Compound & Symmetry & Functional & Result \\
\hline
cubic AlIrRuTi & F4̄3m & MACE-MPA-0 (machine-learned potential) & volume of the conventional unit cell (16 atoms) 227.9 Å³ \\
tetragonal ZrScP₂ & I4₁/amd & PBEsol & volume of the conventional unit cell (16 atoms) 286.8 Å³; volume per atom 17.92 Å³ \\
tetragonal Ca₂Sr & P4/nmm & r2SCAN & volume of the conventional unit cell 284.3 Å³; number of formula units Z 2; volume per atom 47.38 Å³ \\
tetragonal BiVY₂O₈ & I4̄m2 & r2SCAN & volume of the conventional unit cell 347.8 Å³; number of formula units Z 2 \\
tetragonal Li₄Cl & I4₁/amd & r2SCAN & volume of the conventional unit cell 406.8 Å³; number of formula units Z 4 \\
tetragonal Ni₉NbY₂ & P4/mmm & r2SCAN & volume of the conventional unit cell 159.4 Å³; number of formula units Z 1 \\
monoclinic ordered MoSe₀.₅S₁.₅ & Pm & MACE-MPA-0+D3(BJ) (machine-learned potential) & volume of the conventional unit cell (6 atoms) 109.2 Å³ \\
monoclinic barium cyanamide (BaCN₂) & C2/m & PBEsol & volume of the conventional unit cell 159.1 Å³; number of formula units Z 2; volume per atom 19.89 Å³ \\
orthorhombic Al₂GaP₂N & Imm2 & PBEsol & volume of the conventional unit cell (Z = 2) 200.5 Å³ \\
orthorhombic CuAg₄TlSe₃ & Aem2 & r2SCAN & volume of the conventional unit cell 770.8 Å³; number of formula units Z 4 \\
Rb3GdO3 & C2/m & r2SCAN & volume of the conventional unit cell 677.9 Å³; number of atoms in the cell 28; volume per atom 24.21 Å³ \\
orthorhombic Ti₃TaC₂Si₂ & Pmm2 & MACE-MPA-0 (machine-learned potential) & volume of the conventional unit cell 109.1 Å³; number of atoms in the cell 8 \\
monoclinic ThLa₃O₅N & Pm & HSE06 & volume of the conventional unit cell (Z = 1) 162.5 Å³ \\
tetragonal AuTlS₂ & P4/mbm & PBEsol & volume of the conventional unit cell 191.0 Å³; number of atoms in the cell 8 \\
cubic OsCrSr₂O₆ & Fm3̄m & r2SCAN+rVV10 & volume of the conventional unit cell (40 atoms) 470.4 Å³ \\
HfZn3Ga3 & R-3m & r2SCAN & volume of the conventional unit cell (hexagonal axes, 21 atoms) 371.7 Å³ \\
rutile cobalt(II) fluoride & - & MACE-MPA-0 (machine-learned potential) & volume of the conventional unit cell 74.68 Å³; number of atoms in the cell 6 \\
tetragonal CoZr₂ & I4/mcm & MACE-MPA-0 (machine-learned potential) & volume of the conventional unit cell 221.6 Å³; number of formula units Z 4; volume per atom 18.47 Å³ \\
monoclinic InGeBi & Cm & HSE06 & volume of the conventional unit cell 155.0 Å³; number of atoms in the cell 6 \\
tetragonal NiMoTi₂ & P4/mmm & revTPSS & volume of the conventional unit cell 57.53 Å³; number of formula units Z 1; volume per atom 14.38 Å³ \\
Ba2Pt & Pnma & r2SCAN & volume of the conventional unit cell (12 atoms) 536.6 Å³ \\
A15 PbNb₃ & - & PBE+D3 & volume of the conventional unit cell (8 atoms) 149.3 Å³ \\
Al2InGa & P4/mmm & SevenNet-l3i5 (machine-learned potential) & volume of the conventional unit cell (4 atoms) 78.39 Å³; volume per atom 19.60 Å³ \\
Mg2Zn3CdS2Se4 & P1 & PET-OMat-S (machine-learned potential) & volume of the conventional unit cell 293.2 Å³; number of formula units Z 1; volume per atom 24.44 Å³ \\